Calculations on BaMn<sub>4</sub>Sb<sub>12</sub> (Im-3) with DFT (PBE) yield a unit cell volume (34 atoms) of 827.6 Å³.
With MACE-MPA-0 (machine-learned potential), we obtain for In<sub>3</sub>GaAlN<sub>5</sub> (Cm) a unit cell volume of 243.5 Å³, a number of formula units Z of 2 and a volume per atom of 12.17 Å³.
Calculations on Ta<sub>5</sub>Mo (P4/mmm) with DFT (r2SCAN) yield a unit cell volume (Z = 1) of 105.4 Å³.
With r2SCAN+rVV10, we obtain for Ag<sub>2</sub>ScIn<sub>2</sub>TaS<sub>8</sub> (P222<sub>1</sub>) a unit cell volume of 611.2 Å³ and a number of atoms in the cell of 28.